Calculated properties

Q: What does DFT-HSE06 give for Sc on Mg's site next to Ti on Mg's site in MgO (Fm-3m)?
A: The (3+/2+) triple donor level above the valence band is 2.59 eV, the (3+/2+) triple donor level below the conduction band is 3.95 eV, the (2+/1+) double donor level above the valence band is 4.33 eV, the (2+/1+) double donor level below the conduction band is 2.21 eV, the (1+/0) donor level above the valence band is 5.67 eV and the donor ionization energy (1+/0) is 0.87 eV.

Q: What does DFT-HSE06 give for the O(N) defect in C20H44Li2N4 (P-1, no. 2) (on the 2i (0.11, 0.59, 0.21) site)?
A: The (1+/0) donor level above the valence band is 1.68 eV, the donor ionization energy (1+/0) is 2.65 eV, the acceptor ionization energy (0/1−) is 2.79 eV and the (0/1−) acceptor level below the conduction band is 1.55 eV.